{"compound": "Ir2In2Al", "space_group": "C2/m, monoclinic", "method": "N12", "unit cell volume (10 atoms) [Å³]": 174.3}
{"compound": "Ga2Al3NAs4", "space_group": "I-4m2, tetragonal", "method": "GGA-PBEsol", "unit cell volume [Å³]": 390.2, "number of formula units Z": 2}
{"compound": "Cs4CI3", "space_group": "R-3m, rhombohedral", "method": "r2SCAN meta-GGA", "unit cell volume (hexagonal axes) [Å³]": 2330, "number of formula units Z": 6}
{"compound": "Y2Ni4AlGe3", "space_group": "P-4m2, tetragonal", "method": "HSE06 hybrid DFT", "unit cell volume [Å³]": 157.5, "number of atoms in the cell": 10}
{"compound": "MgCdI4", "space_group": "P21/m, monoclinic", "method": "PET-MAD-S 1.6+D3(BJ) (machine-learned potential)", "unit cell volume [Å³]": 481.9, "number of atoms in the cell": 12}
{"compound": "Sr2PtCuAs2", "space_group": "P-6m2", "method": "SCAN", "unit cell volume (Z = 1) [Å³]": 137.1}
{"compound": "Cs2Pb2USe6", "space_group": "C2/m", "method": "r2SCAN+rVV10", "unit cell volume (22 atoms) [Å³]": 792.7}
{"compound": "Be4Se3S", "space_group": "P-43m, cubic", "method": "HSE06 hybrid DFT", "unit cell volume [Å³]": 130.6, "number of formula units Z": 1}
{"compound": "1T-molybdenum disulfide", "method": "vdW-DF3-opt2", "unit cell volume [Å³]": 52.32, "number of atoms in the cell": 3}
{"compound": "GeSi4C", "space_group": "Imm2, orthorhombic", "method": "DFT-LDA", "unit cell volume (Z = 2) [Å³]": 200.2}
{"compound": "Gd4Co3Ga16", "space_group": "P4/mmm, tetragonal", "method": "PBE+U", "unit cell volume (23 atoms) [Å³]": 412.2}
{"compound": "CsRb2Au3Sb2", "space_group": "R-3m, rhombohedral", "method": "GGA-PBEsol", "unit cell volume (hexagonal axes) [Å³]": 785.5, "number of formula units Z": 3}